- Zr2N in P42/mnm, (301) surface: r2SCAN+rVV10 workfunction 3.19 eV
- Zn4AgAu2 in R-3m, keeping the Au2CuZn4 lattice: DFT-HSE06 calculated energy band gap 0.00 eV
- AgDyTe2 in P-421m: r2SCAN+rVV10 Ag RMS displacement per axis at 0 K 0.053 Å, Dy RMS displacement per axis at 0 K 0.038 Å, Te RMS displacement per axis at 0 K 0.040 Å
- perovskite FeSrO3, +3% strain applied along the [001] axis: r2SCAN+rVV10 cell volume per atom 11.3 Å³ per atom
- Rh5Sb in Cmmm: DFT-r2SCAN Im ε_inter at ħω = 0.5 eV 112, Im ε_inter at ħω = 0.75 eV 89, Im ε_inter at ħω = 1 eV 74, Im ε_inter at ħω = 1.25 eV 65, Im ε_inter at ħω = 1.5 eV 47, Im ε_inter at ħω = 2 eV 29
- CaMg3Si4O12 in C2: DFT-r2SCAN wavenumber shift per unit pressure of the highest-lying mode 6.3 cm-1/GPa, mode gamma of the highest-energy phonon 0.56, modulus of volume elasticity 95 GPa
- Ti2CuBi3 in P-4m2: DFT-r2SCAN titanium 3d density of states at the Fermi energy per eV per titanium atom 1.37, copper 3d density of states at the Fermi energy per eV per copper atom 0.15, bismuth 6s density of states at the Fermi energy per eV per bismuth atom 0.009, bismuth 6p density of states at the Fermi energy per eV per bismuth atom 0.27
- CdCu2GeSe3S in Cm, In(Cd) defect: r2SCAN with HSE06 band edges (+/0) CTL above the VBM 1.01 eV, (+/0) CTL below the CBM 0.01 eV
- CoFe3Sc2 in P63/mmc: DFT-r2SCAN volumetric mass density 6.02 g/cm3, formation energy ΔEcp relative to the most competing phases 22 meV atom⁻¹, cohesive energy 4.69 eV/atom, density of states at the Fermi level 0.37 per eV per atom
- TiIn2MnO6 in R3: r2SCAN+U mean net atomic charge of Mn from Bader analysis 1.54 e, mean net atomic charge of In from Bader analysis 1.97 e, mean net atomic charge of Ti from Bader analysis 2.37 e, mean net atomic charge of O from Bader analysis -1.31 e
- SnYS in P4/nmm: DFT-r2SCAN mean Y Bader volume 15.6 Å3, mean Sn Bader volume 28.1 Å3, mean S Bader volume 27.7 Å3
- CdCa2P2 in Cmc21: r2SCAN+rVV10 shear modulus 35 GPa, Young's modulus 86 GPa